Calculated properties

Sr2GaNbO6 (strontium gallium niobium oxide) (I4/m, #87), titanium on the niobium site (Ti_Nb) by r2SCAN with HSE06 band edges => number of unpaired electrons (q = +1) 0.00, number of unpaired electrons (q = 0) 1, number of unpaired electrons (q = -1) 0.00
Hf22N23 (hafnium nitride) (P-3m1, #164) by DFT-r2SCAN => ρ 13.05 g/cm³, ΔE vs. competing phases 181 meV atom⁻¹, energy of cohesion 7.29 eV atom⁻¹, DOS at the Fermi level 0.23 per eV per atom
LaNiBC (P4/nmm, #129) by DFT-r2SCAN => ρλ along the worst axis 57.0 ×10⁻¹⁶ Ω m²
CaScCu2Ga2 intermetallic (P-3m1, #164) by DFT-r2SCAN => near-Fermi-level density of states (DOS, window half-width ≈ 0.2 eV) 0.412 states/eV per atom
C5H9N9O2S (P-1, #2) by r2SCAN+rVV10 => sulfur electric field gradient (V_zz) -21.1 ×10²¹ V/m², EFG asymmetry parameter η at the S site 0.50, absolute value of eQV_zz/h at the sulfur nucleus 35.4 MHz, max. NQR freq. (S) 18.4 MHz
VFePdNi intermetallic (P2/m, #10) by DFT-r2SCAN (remark: doubtful; without LO-TO splitting) => highest phonon wavenumber at q = 0 (without LO–TO splitting) 274 cm^-1
CuGa3 intermetallic (Immm, #71) by DFT-r2SCAN => electron-phonon resistivity at 300 K 13 uOhm cm
Co2B (cobalt boride) (I4/mcm, #140) by DFT-r2SCAN => net spin moment 0.9 μB/atom [experiment: saturation moment per atom 0.507 μB (printed per 3d atom)]
Ge37As23Se40 glass by r2SCAN with HSE06's shift (remark: a learned potential made the glass; this method failed a lab check: Tauc gap, between like materials) => theoretical Tauc-plot optical bandgap 0.962 eV
AuI (gold iodide) (P42/ncm, #138), (001) face, I-terminated, with 2 Au beneath by r2SCAN+rVV10 => out-of-plane displacement of outer iodine atoms (positive away from the slab centre) 0.01 Å
In2TiO5 (Pnma), interstitial Ti by r2SCAN with HSE06 band edges (remark: further charges may be stable) => number of unpaired electrons (q = +4) 0.00, number of unpaired electrons (q = +3) 1
Fe6AlCd intermetallic (Pm-3, #200), 1/1 SL by DFT-r2SCAN => formation energy from the elements 0.1 eV atom⁻¹
YUCl6 (yttrium uranium chloride) (R-3, #148) by r2SCAN+U => net spin moment 0.4 μB/atom
TlAuCl3 (C2/m) by r2SCAN+rVV10 => effective hole mass 21° away from the [10−1] direction 0.57 m0, hole effective mass along the b axis 2.2 m0, effective hole mass 7° away from the [101] direction 3.2 m0
Co3MnO8 (cobalt manganese oxide) (P63mc, #186) by r2SCAN+U => absolute value of eQV_zz/h at the manganese nucleus 10.8 MHz, max. NQR freq. (Mn) 3.24 MHz
Sr2NiRhO6 (strontium nickel rhodium oxide) (I4/m, #87) by DFT-HSE06 => theoretical E_gap 1.3 eV
SnBiTe3 (tin bismuth telluride) (P-31m, #162) by HSE06+D3(BJ) => theoretical E_gap 0.5 eV
Ag3PdF7 (silver palladium fluoride) (Cm, #8), (100) face, terminated by 2 F, with F beneath by DFT-r2SCAN => surface energy γ̄ (mean of top and bottom surfaces) 0.24 J/m2, isotropic part of the mean tensile surface stress 0.6 N/m
LaAg4In8 intermetallic (I4/mmm, #139) by DFT-r2SCAN => real permittivity ε′ at 633 nm -19, imaginary part of the dielectric function at 633 nm 27
MnTiSb2O8 (Cmmm, #65) by r2SCAN with spin–orbit coupling => MAE/V 0.039 MJ/m³, magnetocrystalline energy 0.033 meV per magnetic atom
KCoVCl6 (potassium cobalt vanadium chloride) (C2, #5) by r2SCAN+U+rVV10 => spin splitting between the valence band edges 0.54 eV, conduction band edge splitting ΔE_c between spin channels 1.22 eV
KAlH4P4O14 (P-1, #2), temp. 300 K by r2SCAN+rVV10 => phonon frequency at 50% of cumulative κ_lat (grain size 100 nm) 69 cm^-1
CaZnSbH (R-3m) by TM => CBM effective mass 0.52 m0
CuRhO2 (P63/mmc) by DFT-r2SCAN => K/μ 3.79, speed of sound (longitudinal) 5.94 km s⁻¹, transverse elastic wave velocity v_t 2.63 km s⁻¹, average sound velocity 2.96 km s⁻¹, Debye temp. 389 K, κ_min 1.2 W m⁻¹ K⁻¹
ScZn3 intermetallic (Pnma, #62) by DFT-r2SCAN => interband ε_2 at 0.5 eV 60, interband ε_2 at 0.75 eV 38, interband ε_2 at 1 eV 34, interband ε_2 at 1.25 eV 36, interband ε_2 at 1.5 eV 29, interband ε_2 at 2 eV 23
GaTiSe3 (gallium titanium selenide) (Pnma, #62) by r2SCAN+rVV10 => volume per atom 24 Å3/atom
MgZr5Ru4 intermetallic (P4/mmm, #123) by DFT-r2SCAN => electron count per formula unit in the interstitial region 0.82
Cs3MnF7 (cesium manganese fluoride) (P4/mbm, #127) by r2SCAN+U => distance between the nearest manganese and fluorine atoms 1.81 Å, distance between the nearest cesium and fluorine atoms 2.99 Å
NiPd4Se (nickel palladium selenide) (C2/m, #12), constrained to the Pd4PtSe lattice by DFT-PBEsol => near-Fermi-level density of states (DOS, window half-width ≈ 0.2 eV) 0.951 states/eV per atom
cubic LaSn3(110)/tetragonal Hf3Ge2(111) interface, fit 2 by r2SCAN+rVV10 => work of separation W_sep 2.37 J/m2, shortest film–substrate distance 2.69 Å, ΔΦ (film relative to the substrate) 0.385 eV
Ti2CF2 MXene by r2SCAN+rVV10 (remark: metallic, and in good metals electrons carry most of the heat) => K/μ 1.61, speed of sound (longitudinal) 6.04 km s⁻¹, transverse elastic wave velocity v_t 3.53 km s⁻¹, average sound velocity 3.91 km s⁻¹, Debye temp. 522 K, κ_min 1.5 W m⁻¹ K⁻¹
HgInSI (P3m1) by r2SCAN+rVV10 => formation energy relative to the convex hull 52 meV atom⁻¹, energy of cohesion 2.45 eV atom⁻¹, ρ 6.42 g/cm³, formation enthalpy with spin-orbit coupling -0.476 eV atom⁻¹